FeNiCu2 (space group R3m)
functional: r2SCAN
energy above hull: 94 meV/atom
cohesive energy: 4.24 eV/atom
states at Fermi level: 0.56 per eV per atom
unenhanced Sommerfeld coefficient: 5.28 mJ/(mol K²)
density: 8.85 g/cm³